First-principles data

| crystal | space group | functional | remark | result | experiment |
|---|---|---|---|---|---|
| PtHgMgO₄ | #74 | r2SCAN | - | formation energy relative to the convex hull 0.0 meV atom⁻¹; cohesive energy (E_coh) 4.00 eV atom⁻¹; density ρ 9.19 g/cm3; ΔHf (incl. SOC) -1.273 eV atom⁻¹ | - |
| SnZrMnO₆ | #102 | r2SCAN+U | - | formation energy relative to the convex hull 84 meV atom⁻¹; density ρ 5.84 g/cm3; ΔHf (incl. SOC) -2.466 eV atom⁻¹ | - |
| Cd₂PbCs₃Br₉ | #164 | r2SCAN+rVV10 | - | formation energy relative to the convex hull 19 meV atom⁻¹; cohesive energy (E_coh) 2.91 eV atom⁻¹; density ρ 4.84 g/cm3; ΔHf (incl. SOC) -1.455 eV atom⁻¹ | - |
| HgLa₂O₄ | #12 | r2SCAN | - | formation energy relative to the convex hull 0.0 meV atom⁻¹; cohesive energy (E_coh) 5.63 eV atom⁻¹; density ρ 7.27 g/cm3; ΔHf (incl. SOC) -2.829 eV atom⁻¹ | - |
| PuBiRb₂O₆ | #225 | r2SCAN+U | - | formation energy relative to the convex hull 20 meV atom⁻¹; density ρ 7.32 g/cm3 | - |
| BaLiPO₄ | #173 | r2SCAN | - | formation energy relative to the convex hull 8 meV atom⁻¹; cohesive energy (E_coh) 5.55 eV atom⁻¹; density ρ 4.03 g/cm3 | - |
| Y₂CaPo₄ | #10 | r2SCAN+rVV10 | - | formation energy relative to the convex hull 14 meV atom⁻¹; cohesive energy (E_coh) 4.37 eV atom⁻¹; density ρ 6.87 g/cm3; ΔHf (incl. SOC) -1.300 eV atom⁻¹ | - |
| TiAcKO₄ | #129 | r2SCAN | - | formation energy relative to the convex hull 0.0 meV atom⁻¹; cohesive energy (E_coh) 6.16 eV atom⁻¹; density ρ 6.07 g/cm3; ΔHf (incl. SOC) -3.243 eV atom⁻¹ | - |
| GeSeS | Pmm2 | r2SCAN+rVV10 | - | formation energy relative to the convex hull 50 meV atom⁻¹; cohesive energy (E_coh) 3.58 eV atom⁻¹; density ρ 4.19 g/cm3 | GeSeS (α): density = 4 g/cm³ |
| C₄H₈Br₂N₄Zn | #14 | r2SCAN+rVV10 | - | formation energy relative to the convex hull 197 meV atom⁻¹; cohesive energy (E_coh) 4.10 eV atom⁻¹; density ρ 2.39 g/cm3 | - |
| Eu2SiO3Cl2 | I4/m | r2SCAN | - | formation energy relative to the convex hull 0.0 meV atom⁻¹; cohesive energy (E_coh) 5.57 eV atom⁻¹; density ρ 5.08 g/cm3 | - |
| K2GaAlSe4 | I-4 | r2SCAN+rVV10 | - | formation energy relative to the convex hull 51 meV atom⁻¹; cohesive energy (E_coh) 3.61 eV atom⁻¹; density ρ 3.64 g/cm3 | - |
| ThBiNSe₂ | #129 | r2SCAN+rVV10 | - | formation energy relative to the convex hull 13 meV atom⁻¹; cohesive energy (E_coh) 5.14 eV atom⁻¹; density ρ 8.22 g/cm3; ΔHf (incl. SOC) -1.279 eV atom⁻¹ | - |
| MgCa₅Cl₁₂ | #12 | r2SCAN+rVV10 | - | formation energy relative to the convex hull 35 meV atom⁻¹; cohesive energy (E_coh) 4.27 eV atom⁻¹; density ρ 2.26 g/cm3 | - |
| Cd₃CaRb₄Cl₁₂ | #229 | r2SCAN+rVV10 | - | formation energy relative to the convex hull 24 meV atom⁻¹; cohesive energy (E_coh) 3.27 eV atom⁻¹; density ρ 3.35 g/cm3 | - |
| C7H8ClCuN3O2 | P-1 | r2SCAN+rVV10 | - | formation energy relative to the convex hull 210 meV atom⁻¹; cohesive energy (E_coh) 4.76 eV atom⁻¹; density ρ 2.09 g/cm3 | - |
| PdAgF₄ | #14 | r2SCAN | - | formation energy relative to the convex hull 11 meV atom⁻¹; cohesive energy (E_coh) 3.17 eV atom⁻¹; density ρ 5.95 g/cm3 | - |
| Li3Tl3CrBr8 | C2/m | r2SCAN+U+rVV10 | - | formation energy relative to the convex hull 49 meV atom⁻¹; density ρ 5.24 g/cm3; ΔHf (incl. SOC) -1.189 eV atom⁻¹ | - |
| SnFe₂BiO₆ | #1 | r2SCAN+U | - | formation energy relative to the convex hull 85 meV atom⁻¹; density ρ 7.23 g/cm3; ΔHf (incl. SOC) -1.543 eV atom⁻¹ | - |
| AgNdSrSe₂S | #63 | r2SCAN+rVV10 | 4f levels left out | formation energy relative to the convex hull 11 meV atom⁻¹; density ρ 5.80 g/cm3 | - |
| Y₃GdO₆ | #5 | r2SCAN | - | formation energy relative to the convex hull 1 meV atom⁻¹; cohesive energy (E_coh) 7.18 eV atom⁻¹; density ρ 5.71 g/cm3 | - |
| Cs₂PoI₆ | #225 | r2SCAN+rVV10 | - | formation energy relative to the convex hull 0.0 meV atom⁻¹; cohesive energy (E_coh) 2.43 eV atom⁻¹; density ρ 5.02 g/cm3; ΔHf (incl. SOC) -0.963 eV atom⁻¹ | - |
| SnCd₂Cl₈ | #121 | r2SCAN+rVV10 | - | formation energy relative to the convex hull 68 meV atom⁻¹; cohesive energy (E_coh) 2.76 eV atom⁻¹; density ρ 3.24 g/cm3; ΔHf (incl. SOC) -1.247 eV atom⁻¹ | - |
| Li2Pb2CuB4O10 | C2/c | r2SCAN | - | formation energy relative to the convex hull 8 meV atom⁻¹; cohesive energy (E_coh) 5.59 eV atom⁻¹; density ρ 5.03 g/cm3; ΔHf (incl. SOC) -2.096 eV atom⁻¹ | - |
| FePbRbBr₅ | #15 | r2SCAN+U+rVV10 | - | formation energy relative to the convex hull 74 meV atom⁻¹; density ρ 4.30 g/cm3; ΔHf (incl. SOC) -1.124 eV atom⁻¹ | - |
| MnF₄ | #15 | r2SCAN+U+rVV10 | - | formation energy relative to the convex hull 12 meV atom⁻¹; density ρ 3.80 g/cm3 | - |
| NpLi₂KBr₆ | #146 | r2SCAN+rVV10 | - | formation energy relative to the convex hull 61 meV atom⁻¹; cohesive energy (E_coh) 3.62 eV atom⁻¹; density ρ 4.36 g/cm3; ΔHf (incl. SOC) -1.800 eV atom⁻¹ | - |
| C₁₀H₂₄N₂O₂ | #4 | r2SCAN+rVV10 | - | formation energy relative to the convex hull 105 meV atom⁻¹; cohesive energy (E_coh) 4.17 eV atom⁻¹; density ρ 1.21 g/cm3 | - |
| LiSb3O4I2 | Amm2 | r2SCAN | - | formation energy relative to the convex hull 62 meV atom⁻¹; cohesive energy (E_coh) 3.55 eV atom⁻¹; density ρ 5.87 g/cm3; ΔHf (incl. SOC) -1.228 eV atom⁻¹ | - |
| NpSrNa₂F₈ | #119 | r2SCAN | - | formation energy relative to the convex hull 0.0 meV atom⁻¹; cohesive energy (E_coh) 5.04 eV atom⁻¹; density ρ 5.05 g/cm3; ΔHf (incl. SOC) -3.764 eV atom⁻¹ | - |
| VLaCa₂N₄ | #31 | r2SCAN | - | formation energy relative to the convex hull 54 meV atom⁻¹; cohesive energy (E_coh) 5.38 eV atom⁻¹; density ρ 4.08 g/cm3 | - |
| MnLiF₄ | #14 | r2SCAN+U | - | formation energy relative to the convex hull 0.0 meV atom⁻¹; density ρ 3.50 g/cm3 | - |